Computed values

We ran DFT (r2SCAN) on double perovskite Sr2FeOsO6 and found that its stabilisation energy of non-collinear magnetic order with respect to the lowest-energy collinear order is 0.0 meV per magnetic atom, its energy gain of noncollinear order at fixed geometry is 0.0 meV per magnetic atom, its noncoplanar stabilization energy relative to the most stable coplanar or collinear spin configuration is 0.0 meV per magnetic atom, its E(trial's own order) − E(lowest order found, collinear or not) is 0.0 meV per magnetic atom, its m_net per magnetic atom (spins free to rotate) is 0.00 Bohr magnetons and its net magnetization after relaxing the spin orientations is 0.00 T.